| crystal | space group | method | result |
|---|---|---|---|
| Mn2OCl2 | Fdd2 | r2SCAN+U | volume of the unit cell 769.2 Å³; number of formula units Z 8 |
| PtNiSi2 | Pmn2_1 | WC | conventional cell volume 108.8 Å³; number of formula units Z 2 |
| Cu15Te8 | P3m1 | PBEsol | volume of the unit cell (23 atoms) 418.6 Å³ |
| lead diiodide (PbI2) | Pa-3 | r2SCAN+rVV10 | unit-cell volume 493.7 Å³; number of atoms in the cell 12 |